DFT results

| formula | symmetry | functional | result |
|---|---|---|---|
| Ag3PtCl2F6 | C2/m | DFT (r2SCAN) | mean spins with what they induce (Cl) 0.04 μB |
| K3Na3CrBr8 | C2/m | r2SCAN+U+rVV10 | mean spins with what they induce (Cr) 4 μB |
| KNa3RuO5 | C2/m | DFT (r2SCAN) | mean spins with what they induce (Ru) 2 μB |
| Cs2PbMnF6 | Fm-3m | r2SCAN+U | mean spins with what they induce (Mn) 5 μB |